First-principles data

Within Boltzmann equation in r²SCAN+U, TaMoO4 (I41md) (temperature: 300) (remark: without scattering by spins) is found to have a mean lattice thermal conductivity in r2SCAN+U at 300 K of 15.82 W/(m K), a lattice thermal conductivity in its worst direction at 300 K by the Boltzmann equation in r2SCAN+U of 14.33 W/(m K) and a ratio of the best direction's lattice thermal conductivity to the worst's at 300 K by the Boltzmann equation in r2SCAN+U of 1.31.